DFT results

| Formula | Space group | Theory | Remark | Result |
|---|---|---|---|---|
| hexagonal ordered W0.25Mo0.75S2 | P-6m2 | r2SCAN + SOC | The undoped crystal's own electrons and holes change the coefficient by 10 μV/K or more up to 10¹⁸ per cm³ at 900 K, and the second set's often at heavier doping and lower temperature too. Those values hang on the gap, and on giving electrons and holes the same relaxation time. r2SCAN usually makes a gap too narrow | electrical conductivity per relaxation time σ/τ of the undoped material at 600 K 0.00058 ×10¹⁸ per Ω m s; electrical conductivity per relaxation time σ/τ of the undoped material at 900 K 0.024 ×10¹⁸ per Ω m s |
| monoclinic BaAsS2 | P2_1/c | r2SCAN + SOC | - | electrical conductivity per relaxation time σ/τ of the undoped material at 900 K 0.00099 ×10¹⁸ per Ω m s |
| tetragonal thorium oxyselenide (ThOSe) | P4/nmm | HSE06 + SOC | - | electrical conductivity per relaxation time σ/τ of the undoped material at 900 K 0.00080 ×10¹⁸ per Ω m s |
| monoclinic antimony selenide (Sb2Se3) | P2_1/m | HSE06 + SOC | - | undoped σ/τ along the least conducting axis at 300 K 0.00010 ×10¹⁸ per Ω m s; undoped σ/τ along the least conducting axis at 600 K 0.017 ×10¹⁸ per Ω m s; undoped σ/τ along the least conducting axis at 900 K 0.13 ×10¹⁸ per Ω m s |
| orthorhombic Ba2InSbSe5 | Cmc2_1 | HSE06 + SOC | - | intrinsic a-axis conductivity normalised by the relaxation time τ at 900 K 0.0018 ×10¹⁸ per Ω m s; ratio of b-axis electrical conductivity to relaxation time at 900 K without doping 0.00014 ×10¹⁸ per Ω m s; intrinsic c-axis conductivity per unit relaxation time (σ_c/τ) at T = 900 K 0.00062 ×10¹⁸ per Ω m s |
| orthorhombic silver sulfide (Ag2S) | Cmcm | r2SCAN + SOC | - | intrinsic a-axis conductivity normalised by the relaxation time τ at 900 K 0.0021 ×10¹⁸ per Ω m s; ratio of b-axis electrical conductivity to relaxation time at 900 K without doping 0.0016 ×10¹⁸ per Ω m s; intrinsic c-axis conductivity per unit relaxation time (σ_c/τ) at T = 900 K 0.00089 ×10¹⁸ per Ω m s |
| CaZnAs | C2/m | r2SCAN + SOC | The undoped crystal's own electrons and holes change the coefficient by 10 μV/K or more up to 10¹⁸ per cm³ at 600 K and up to 10¹⁹ at 900 K, and the second set's often at heavier doping and lower temperature too. Those values hang on the gap, and on giving electrons and holes the same relaxation time. r2SCAN usually makes a gap too narrow. HSE06 gives these bands a gap of 0.77 eV | intrinsic conductivity per unit relaxation time (σ/τ) along the best-conducting principal axis at T = 300 K 1.8e-05 ×10¹⁸ per Ω m s; intrinsic conductivity per unit relaxation time (σ/τ) along the best-conducting principal axis at T = 600 K 0.019 ×10¹⁸ per Ω m s; intrinsic conductivity per unit relaxation time (σ/τ) along the best-conducting principal axis at T = 900 K 0.26 ×10¹⁸ per Ω m s; undoped σ/τ along the second-best conducting axis at 300 K 1.6e-05 ×10¹⁸ per Ω m s; undoped σ/τ along the second-best conducting axis at 600 K 0.017 ×10¹⁸ per Ω m s; undoped σ/τ along the second-best conducting axis at 900 K 0.22 ×10¹⁸ per Ω m s |
| InAlAs2 | R3m | HSE06 + SOC | - | electrical conductivity per relaxation time σ/τ of the undoped material at 900 K 0.0013 ×10¹⁸ per Ω m s |
| triclinic C16H8Cl2Cu2N4O2 | P-1 | r2SCAN + SOC | The undoped crystal's own electrons and holes change the coefficient by 10 μV/K or more up to 10¹⁹ per cm³ at 300 K, up to 10²⁰ at 600 K and up to 10²¹ at 900 K, and the second set's often at heavier doping and lower temperature too. Those values hang on the gap, and on giving electrons and holes the same relaxation time. r2SCAN usually makes a gap too narrow. HSE06 gives these bands a gap of 0.80 eV; The holes are so heavy that they may hop rather than move in bands, which the calculation assumes | intrinsic conductivity per unit relaxation time (σ/τ) along the best-conducting principal axis at T = 300 K 0.044 ×10¹⁸ per Ω m s; intrinsic conductivity per unit relaxation time (σ/τ) along the best-conducting principal axis at T = 600 K 0.98 ×10¹⁸ per Ω m s; intrinsic conductivity per unit relaxation time (σ/τ) along the best-conducting principal axis at T = 900 K 3.0 ×10¹⁸ per Ω m s; undoped σ/τ along the second-best conducting axis at 300 K 0.022 ×10¹⁸ per Ω m s; undoped σ/τ along the second-best conducting axis at 600 K 0.24 ×10¹⁸ per Ω m s; undoped σ/τ along the second-best conducting axis at 900 K 0.44 ×10¹⁸ per Ω m s |
| CaAs | P-62m | HSE06 + SOC | - | intrinsic a-axis conductivity normalised by the relaxation time τ at 300 K 0.0033 ×10¹⁸ per Ω m s; intrinsic a-axis conductivity normalised by the relaxation time τ at 600 K 0.12 ×10¹⁸ per Ω m s; intrinsic a-axis conductivity normalised by the relaxation time τ at 900 K 0.54 ×10¹⁸ per Ω m s; intrinsic c-axis conductivity per unit relaxation time (σ_c/τ) at T = 300 K 0.025 ×10¹⁸ per Ω m s; intrinsic c-axis conductivity per unit relaxation time (σ_c/τ) at T = 600 K 1.0 ×10¹⁸ per Ω m s; intrinsic c-axis conductivity per unit relaxation time (σ_c/τ) at T = 900 K 4.9 ×10¹⁸ per Ω m s |
| cubic Dy3InC | Pm-3m | HSE06 | - | electrical conductivity per relaxation time σ/τ of the undoped material at 300 K 14 ×10¹⁸ per Ω m s; electrical conductivity per relaxation time σ/τ of the undoped material at 600 K 17 ×10¹⁸ per Ω m s; electrical conductivity per relaxation time σ/τ of the undoped material at 900 K 21 ×10¹⁸ per Ω m s |
| YMgTl | P-62m | r2SCAN + SOC | The undoped crystal's own electrons and holes change the coefficient by 10 μV/K or more up to 10²⁰ per cm³ at 300 K, up to 10²⁰ at 600 K and up to 10²¹ at 900 K, and the second set's often at heavier doping and lower temperature too. Those values, of which some even have their sign reversed, hang on the overlap, and on giving electrons and holes the same relaxation time. r2SCAN can close a real gap. HSE06 gives these bands no gap | intrinsic a-axis conductivity normalised by the relaxation time τ at 300 K 18 ×10¹⁸ per Ω m s; intrinsic a-axis conductivity normalised by the relaxation time τ at 600 K 20 ×10¹⁸ per Ω m s; intrinsic a-axis conductivity normalised by the relaxation time τ at 900 K 24 ×10¹⁸ per Ω m s; intrinsic c-axis conductivity per unit relaxation time (σ_c/τ) at T = 300 K 49 ×10¹⁸ per Ω m s; intrinsic c-axis conductivity per unit relaxation time (σ_c/τ) at T = 600 K 52 ×10¹⁸ per Ω m s; intrinsic c-axis conductivity per unit relaxation time (σ_c/τ) at T = 900 K 60 ×10¹⁸ per Ω m s |
| CaBi4S7 | Cm | HSE06 + SOC | - | electrical conductivity per relaxation time σ/τ of the undoped material at 600 K 0.00024 ×10¹⁸ per Ω m s; electrical conductivity per relaxation time σ/τ of the undoped material at 900 K 0.012 ×10¹⁸ per Ω m s |
| orthorhombic HgCd2SeS2 | Cmc2_1 | r2SCAN + SOC | The undoped crystal's own electrons and holes change the coefficient by 10 μV/K or more up to 10¹⁸ per cm³ at 900 K, and the second set's often at heavier doping and lower temperature too. Those values hang on the gap, and on giving electrons and holes the same relaxation time. r2SCAN usually makes a gap too narrow. HSE06 gives these bands a gap of 1.34 eV | electrical conductivity per relaxation time σ/τ of the undoped material at 600 K 0.0014 ×10¹⁸ per Ω m s; electrical conductivity per relaxation time σ/τ of the undoped material at 900 K 0.039 ×10¹⁸ per Ω m s |
| monoclinic cadmium tetraphosphide (CdP4) | P2_1/c | HSE06 + SOC | - | intrinsic conductivity per unit relaxation time (σ/τ) along the best-conducting principal axis at T = 600 K 0.00032 ×10¹⁸ per Ω m s; intrinsic conductivity per unit relaxation time (σ/τ) along the best-conducting principal axis at T = 900 K 0.017 ×10¹⁸ per Ω m s; undoped σ/τ along the second-best conducting axis at 600 K 0.00018 ×10¹⁸ per Ω m s; undoped σ/τ along the second-best conducting axis at 900 K 0.011 ×10¹⁸ per Ω m s; undoped σ/τ along the least conducting axis at 600 K 0.00014 ×10¹⁸ per Ω m s; undoped σ/τ along the least conducting axis at 900 K 0.0077 ×10¹⁸ per Ω m s |
| rhombohedral Sn3S4 | R-3m | r2SCAN + SOC | The undoped crystal's own electrons and holes change the coefficient by 10 μV/K or more up to 10²¹ per cm³ at 300 K, up to 10²¹ at 600 K and up to 10²¹ at 900 K, and the second set's often at heavier doping and lower temperature too. Those values hang on the overlap, and on giving electrons and holes the same relaxation time. r2SCAN can close a real gap. HSE06 gives these bands no gap | electrical conductivity per relaxation time σ/τ of the undoped material at 300 K 100 ×10¹⁸ per Ω m s; electrical conductivity per relaxation time σ/τ of the undoped material at 600 K 110 ×10¹⁸ per Ω m s; electrical conductivity per relaxation time σ/τ of the undoped material at 900 K 120 ×10¹⁸ per Ω m s |
| hexagonal tungsten disulfide (WS2) | P-6m2 | HSE06 + SOC | - | intrinsic a-axis conductivity normalised by the relaxation time τ at 900 K 0.00055 ×10¹⁸ per Ω m s |
| CdSnSbP | I212121 | r2SCAN + SOC | The undoped crystal's own electrons and holes change the coefficient by 10 μV/K or more up to 10¹⁸ per cm³ at 300 K, up to 10¹⁹ at 600 K and up to 10²⁰ at 900 K, and the second set's often at heavier doping and lower temperature too. Those values, of which some even have their sign reversed, hang on the gap, and on giving electrons and holes the same relaxation time. r2SCAN usually makes a gap too narrow. HSE06 gives these bands a gap of 0.28 eV | intrinsic a-axis conductivity normalised by the relaxation time τ at 300 K 0.32 ×10¹⁸ per Ω m s; intrinsic a-axis conductivity normalised by the relaxation time τ at 600 K 0.95 ×10¹⁸ per Ω m s; intrinsic a-axis conductivity normalised by the relaxation time τ at 900 K 1.9 ×10¹⁸ per Ω m s; ratio of b-axis electrical conductivity to relaxation time at 300 K without doping 0.25 ×10¹⁸ per Ω m s; ratio of b-axis electrical conductivity to relaxation time at 600 K without doping 0.78 ×10¹⁸ per Ω m s; ratio of b-axis electrical conductivity to relaxation time at 900 K without doping 1.7 ×10¹⁸ per Ω m s |
| Ba4Bi3SbO12 | C2/m | HSE06 + SOC | - | intrinsic conductivity per unit relaxation time (σ/τ) along the best-conducting principal axis at T = 900 K 0.0034 ×10¹⁸ per Ω m s; undoped σ/τ along the second-best conducting axis at 900 K 0.0032 ×10¹⁸ per Ω m s; undoped σ/τ along the least conducting axis at 900 K 0.0025 ×10¹⁸ per Ω m s |
| tetragonal CuInSiTe4 | I-4 | r2SCAN + SOC | The undoped crystal's own electrons and holes change the coefficient by 10 μV/K or more up to 10¹⁸ per cm³ at 900 K, and the second set's often at heavier doping and lower temperature too. Those values hang on the gap, and on giving electrons and holes the same relaxation time. r2SCAN usually makes a gap too narrow. HSE06 gives these bands a gap of 1.51 eV | intrinsic a-axis conductivity normalised by the relaxation time τ at 600 K 0.00018 ×10¹⁸ per Ω m s; intrinsic a-axis conductivity normalised by the relaxation time τ at 900 K 0.012 ×10¹⁸ per Ω m s; intrinsic c-axis conductivity per unit relaxation time (σ_c/τ) at T = 600 K 0.00012 ×10¹⁸ per Ω m s; intrinsic c-axis conductivity per unit relaxation time (σ_c/τ) at T = 900 K 0.0081 ×10¹⁸ per Ω m s |
| Cu2AuAsSe4 | I-42m | r2SCAN + SOC | The undoped crystal's own electrons and holes change the coefficient by 10 μV/K or more up to 10²¹ per cm³ at 300 K, up to 10²¹ at 600 K and up to 10²¹ at 900 K, and the second set's often at heavier doping and lower temperature too. Those values hang on the overlap, and on giving electrons and holes the same relaxation time. r2SCAN can close a real gap | intrinsic a-axis conductivity normalised by the relaxation time τ at 300 K 35 ×10¹⁸ per Ω m s; intrinsic a-axis conductivity normalised by the relaxation time τ at 600 K 39 ×10¹⁸ per Ω m s; intrinsic a-axis conductivity normalised by the relaxation time τ at 900 K 46 ×10¹⁸ per Ω m s; intrinsic c-axis conductivity per unit relaxation time (σ_c/τ) at T = 300 K 34 ×10¹⁸ per Ω m s; intrinsic c-axis conductivity per unit relaxation time (σ_c/τ) at T = 600 K 36 ×10¹⁸ per Ω m s; intrinsic c-axis conductivity per unit relaxation time (σ_c/τ) at T = 900 K 40 ×10¹⁸ per Ω m s |
| orthorhombic Ba2InSbS5 | Cmc2_1 | HSE06 + SOC | - | electrical conductivity per relaxation time σ/τ of the undoped material at 900 K 9.4e-05 ×10¹⁸ per Ω m s |